DFT results

Calculations on interstitial O in AgI3O8 (Pnc2) with r²SCAN with HSE06 band edges yield a transition level above valence band (-1/-2) of 1.56 eV and a transition level below conduction band (-1/-2) of 2.17 eV.